{"formula": "SrMn₂S₄", "sg": "Fdd2", "case": "at 300 kelvin", "xc": "r2SCAN", "lattice thermal conductivity [W/(m K)]": 2.4, "isotopically pure lattice thermal conductivity [W/(m K)]": 2.4, "lattice thermal conductivity in 100 nm grains [W/(m K)]": 1.7, "lattice thermal diffusivity [mm²/s]": 1.4, "isochoric heat capacity [MJ/(m³ K)]": 1.72, "heat capacity weighted anharmonic linewidth percent of frequency": 2.0}
{"formula": "MnSc2HfS6", "sg": "R3", "case": "at 600 K", "xc": "r2SCAN", "lattice thermal conductivity (a) [W/(m K)]": 1.4, "lattice thermal conductivity (b) [W/(m K)]": 1.4, "lattice thermal conductivity (c) [W/(m K)]": 1.6}
{"formula": "SrPtTeO6", "sg": "P312", "case": "at 600 K", "xc": "r2SCAN", "lattice thermal conductivity (a) [W/(m K)]": 6.0, "lattice thermal conductivity (b) [W/(m K)]": 6.0, "lattice thermal conductivity (c) [W/(m K)]": 2.2}
{"formula": "CeCr(BO₃)₂", "sg": "R3̄", "case": "at 600 kelvin", "xc": "r2SCAN+U", "lattice thermal conductivity (a) [W/(m K)]": 4.0, "lattice thermal conductivity (b) [W/(m K)]": 4.0, "lattice thermal conductivity (c) [W/(m K)]": 2.6}
{"formula": "BaMn(CO₃)F₂", "sg": "P6₃/m", "case": "at 300 kelvin", "xc": "r2SCAN+U", "lattice thermal conductivity (a) [W/(m K)]": 1.3, "lattice thermal conductivity (b) [W/(m K)]": 1.3, "lattice thermal conductivity (c) [W/(m K)]": 1.5}
{"formula": "MgZn₂TeO₆", "sg": "C2/c", "case": "at 300 kelvin", "xc": "r2SCAN", "lattice thermal conductivity [W/(m K)]": 3.9, "isotopically pure lattice thermal conductivity [W/(m K)]": 4.0, "lattice thermal conductivity in 100 nm grains [W/(m K)]": 2.7, "lattice thermal diffusivity [mm²/s]": 1.6, "isochoric heat capacity [MJ/(m³ K)]": 2.48, "heat capacity weighted anharmonic linewidth percent of frequency": 2.6}
{"formula": "BaCa₂P₂", "sg": "P3̄m1", "case": "at 600 kelvin", "xc": "r2SCAN+rVV10", "lattice thermal conductivity (a) [W/(m K)]": 2.2, "lattice thermal conductivity (b) [W/(m K)]": 2.2, "lattice thermal conductivity (c) [W/(m K)]": 1.7}
{"formula": "Ag₃Bi₃MnSe₈", "sg": "R3̄m", "case": "at 300 kelvin", "xc": "r2SCAN+rVV10", "remark": "metallic, and in good metals electrons carry most of the heat; the lattice part leaves out scattering by electrons, so may be too high", "lattice thermal conductivity (a) [W/(m K)]": 0.95, "lattice thermal conductivity (b) [W/(m K)]": 0.95, "lattice thermal conductivity (c) [W/(m K)]": 0.71}
{"formula": "silver trifluoride", "sg": "Pnma", "case": "at 300 kelvin", "xc": "r2SCAN", "lattice thermal conductivity [W/(m K)]": 4.2, "isotopically pure lattice thermal conductivity [W/(m K)]": 4.2, "lattice thermal conductivity in 100 nm grains [W/(m K)]": 3.8, "lattice thermal diffusivity [mm²/s]": 1.8, "isochoric heat capacity [MJ/(m³ K)]": 2.34, "heat capacity weighted anharmonic linewidth percent of frequency": 3.6}
{"formula": "Na₂Er₂B₂TeO₁₀", "sg": "P2₁/c", "case": "at 600 kelvin", "xc": "r2SCAN", "lattice thermal conductivity [W/(m K)]": 1.9, "isotopically pure lattice thermal conductivity [W/(m K)]": 2.0, "lattice thermal conductivity in 100 nm grains [W/(m K)]": 1.6, "lattice thermal diffusivity [mm²/s]": 0.62, "isochoric heat capacity [MJ/(m³ K)]": 3.10, "heat capacity weighted anharmonic linewidth percent of frequency": 5.3}
{"formula": "ordered Sn₀.₅Ge₀.₅Se", "sg": "Pmc2₁", "case": "at 600 kelvin", "xc": "r2SCAN+rVV10", "lattice thermal conductivity [W/(m K)]": 0.95, "isotopically pure lattice thermal conductivity [W/(m K)]": 0.96, "lattice thermal conductivity in 100 nm grains [W/(m K)]": 0.84, "lattice thermal diffusivity [mm²/s]": 0.59, "isochoric heat capacity [MJ/(m³ K)]": 1.62, "heat capacity weighted anharmonic linewidth percent of frequency": 4.4}
{"formula": "magnesium oxide", "sg": "P6₃mc", "case": "at 600 kelvin", "xc": "r2SCAN", "lattice thermal conductivity [W/(m K)]": 40, "isotopically pure lattice thermal conductivity [W/(m K)]": 42, "lattice thermal conductivity in 100 nm grains [W/(m K)]": 30, "lattice thermal diffusivity [mm²/s]": 12, "isochoric heat capacity [MJ/(m³ K)]": 3.20, "heat capacity weighted anharmonic linewidth percent of frequency": 1.1}
{"formula": "aluminum monoselenide", "sg": "C2/m", "case": "at 600 kelvin", "xc": "r2SCAN+rVV10", "lattice thermal conductivity (a) [W/(m K)]": 1.1, "lattice thermal conductivity (b) [W/(m K)]": 7.0, "lattice thermal conductivity (c) [W/(m K)]": 1.4}
{"formula": "NaSmTe2", "sg": "R-3m", "case": "at 300 K", "xc": "r2SCAN+rVV10", "lattice thermal conductivity (a) [W/(m K)]": 2.7, "lattice thermal conductivity (b) [W/(m K)]": 2.7, "lattice thermal conductivity (c) [W/(m K)]": 1.3}
{"formula": "MgZn₂As₂", "sg": "P3̄m1", "case": "at 300 kelvin", "xc": "r2SCAN", "lattice thermal conductivity [W/(m K)]": 2.4, "isotopically pure lattice thermal conductivity [W/(m K)]": 2.4, "lattice thermal conductivity in 100 nm grains [W/(m K)]": 1.9, "lattice thermal diffusivity [mm²/s]": 1.2, "isochoric heat capacity [MJ/(m³ K)]": 2.08, "heat capacity weighted anharmonic linewidth percent of frequency": 5.7}
{"formula": "gallium nitride", "sg": "P4₂/mnm", "case": "at 300 kelvin", "xc": "r2SCAN", "lattice thermal conductivity (a) [W/(m K)]": 140, "lattice thermal conductivity (b) [W/(m K)]": 140, "lattice thermal conductivity (c) [W/(m K)]": 180, "experiment": "GaN (P63mc): thermal conductivity 2 W/(cm K) (single crystal, 1e+18 carriers per cm³, in the basal plane, 298 K, n-type, laser flash), thermal conductivity 2 W/(cm K) (single crystal, 1e+18 carriers per cm³, along c, 298 K, n-type, laser flash)"}